When YCo$_4$Sn (space group Cmmm) is calculated with HSE06 hybrid DFT, the magnetic moment is 1.29 μB per atom.

We ran r2SCAN meta-GGA on Cr2MnGe (space group I-4m2) and found that its magnetic moment is 0.74 μB per atom.

We ran r2SCAN meta-GGA on Ti$_3$Se$_4$ (space group P6$_3$/m) and found that its magnetic moment is 0.01 μB per atom.

When Li$_5$Mn$_3$O$_8$ (space group P1) is calculated with r²SCAN+U, the magnetic moment is 0.00 μB per atom.

When ScHfRh (space group P4/nmm) is calculated with r2SCAN meta-GGA, the magnetic moment is 0.23 μB per atom.

We ran r²SCAN+U on monoclinic Fe2CeGeO6 (space group No. 12) and found that its magnetic moment is 0.00 μB per atom.

We ran r2SCAN meta-GGA on MnIrGe$_2$ (space group P2$_1$) and found that its magnetic moment is 0.00 μB per atom.

When Mg$_2$GdCu (space group I4/mmm) (constrained to the Mg$_2$GdAg lattice) is calculated with r2SCAN meta-GGA, the magnetic moment is 0.00 μB per atom.

We ran r2SCAN meta-GGA on Ba$_2$LaPd$_9$ (space group R-3m) and found that its magnetic moment is 0.00 μB per atom.

We ran r²SCAN+rVV10 on Tl$_3$Re$_2$OCl$_{10}$ (space group I4/mmm) and found that its magnetic moment is 0.00 μB per atom.

When NiV$_9$O$_{15}$ (space group P-1) is calculated with r²SCAN+U (remark: the magnetic order is undecided), the magnetic moment is 0.60 μB per atom.

When LaTi$_4$S$_8$ (space group R-3m) is calculated with r2SCAN meta-GGA, the magnetic moment is 0.02 μB per atom.